r²SCAN gives tetragonal SnYLa2O (P4/mmm) a Sn 5s orbital occupancy per atom of 1.3, a normalized first moment of the occupied Sn 5s projected density of states about E_F of -7.41 eV, a Sn 5p orbital occupancy per atom of 2.9, a normalized first moment of the occupied Sn 5p projected density of states about E_F of -2.23 eV, an O 2p orbital occupancy per atom of 4.7 and a normalized first moment of the occupied O 2p projected density of states about E_F of -5.74 eV.
r2SCAN+U predicts that triclinic Co2As2O5 (P-1) has a Co 3d orbital occupancy per atom of 7.2, a barycentre of the filled part of the Co 3d band referenced to the valence band edge E_v of -2.93 eV, an As 4s orbital occupancy per atom of 1.3, a barycentre of the filled part of the As 4s band referenced to the valence band edge E_v of -7.34 eV, an As 4p orbital occupancy per atom of 1.7 and a barycentre of the filled part of the As 4p band referenced to the valence band edge E_v of -4.29 eV.
r2SCAN+rVV10 predicts that triclinic InRb6P3 (P1) has a Rb 4p orbital occupancy per atom of 6.0, a barycentre of the filled part of the Rb 4p band referenced to the valence band edge E_v of -11.93 eV, an In 5s orbital occupancy per atom of 1.1, a barycentre of the filled part of the In 5s band referenced to the valence band edge E_v of -5.33 eV, an In 5p orbital occupancy per atom of 1.9 and a P 3p orbital occupancy per atom of 4.5.
r²SCAN gives tetragonal GaCu4Th2Si3 (P-4m2) a Ga 4s orbital occupancy per atom of 1.2, a normalized first moment of the occupied Ga 4s projected density of states about E_F of -6.74 eV, a Ga 4p orbital occupancy per atom of 2.3, a normalized first moment of the occupied Ga 4p projected density of states about E_F of -3.47 eV, a Si 3p orbital occupancy per atom of 3.1 and a normalized first moment of the occupied Si 3p projected density of states about E_F of -3.35 eV.
r²SCAN gives monoclinic MgAg4F7 (C2/m) an Ag 4d orbital occupancy per atom of 9.8, a normalized first moment of the occupied Ag 4d projected density of states about E_F of -1.74 eV, a F 2p orbital occupancy per atom of 5.7 and a normalized first moment of the occupied F 2p projected density of states about E_F of -3.76 eV.
r²SCAN gives hexagonal Al3CrY3Si2 (P-62m) a Si 3p orbital occupancy per atom of 3.0 and a normalized first moment of the occupied Si 3p projected density of states about E_F of -2.99 eV.
r²SCAN gives orthorhombic Pd2TmGe (Pnma) a Tm 5d orbital occupancy per atom of 1.9, a normalized first moment of the occupied Tm 5d projected density of states about E_F of -2.93 eV, a Pd 4d orbital occupancy per atom of 9.3, a normalized first moment of the occupied Pd 4d projected density of states about E_F of -3.61 eV, a Ge 4s orbital occupancy per atom of 1.3 and a normalized first moment of the occupied Ge 4s projected density of states about E_F of -9.55 eV.
r2SCAN+U gives orthorhombic MnLiP3O9 (P212121) a Mn 3d orbital occupancy per atom of 5.2, a barycentre of the filled part of the Mn 3d band referenced to the valence band edge E_v of -1.75 eV, a P 3p orbital occupancy per atom of 1.0, a barycentre of the filled part of the P 3p band referenced to the valence band edge E_v of -6.81 eV, an O 2p orbital occupancy per atom of 4.9 and a barycentre of the filled part of the O 2p band referenced to the valence band edge E_v of -4.33 eV.